DFT results

* NbO(SeO<sub>3</sub>)F (#146): r²SCAN+rVV10 unit-cell volume (hexagonal axes, 63 atoms) 1134 Å³
* Sc<sub>2</sub>ZrAlSi (#123): DFT-PBEsol unit-cell volume 117.1 Å³, number of atoms in the cell 5
* Mn<sub>2</sub>ZnC (#166): DFT (r2SCAN) (remark: doubtful) unit-cell volume (hexagonal axes, Z = 3) 135.4 Å³
* Ba<sub>2</sub>Ag<sub>4</sub>HfZrO<sub>8</sub> (#2): DFT-PBE unit-cell volume (16 atoms) 299.3 Å³
* Cs<sub>2</sub>AgTaS<sub>4</sub> (#70): DFT-PBEsol unit-cell volume 1999 Å³, number of atoms in the cell 64
* Ge2MoN4 (P-6m2): DFT (r2SCAN) unit-cell volume (14 atoms) 162.4 Å³
* Hf<sub>3</sub>Pt<sub>2</sub>Si<sub>3</sub> (#63): DFT-PBE unit-cell volume 532.8 Å³, number of atoms in the cell 32
* Y4LiZn (P4/mmm): MACE-MPA-0 (machine-learned potential) unit-cell volume 161.5 Å³, number of formula units Z 1
* InSnBi (#216): DFT-PBEsol unit-cell volume (12 atoms) 376.7 Å³, volume per atom 31.39 Å³
* BaMg<sub>3</sub>GeN<sub>4</sub> (#2): DFT (r2SCAN) unit-cell volume (36 atoms) 489.6 Å³, volume per atom 13.60 Å³
* Li<sub>2</sub>NiCr<sub>3</sub>O<sub>8</sub> (#166): PBE+U unit-cell volume (hexagonal axes) 433.4 Å³, number of formula units Z 3
* RaMn<sub>2</sub>ThO<sub>6</sub> (#123): DFT (r2SCAN) unit-cell volume 124.5 Å³, number of atoms in the cell 10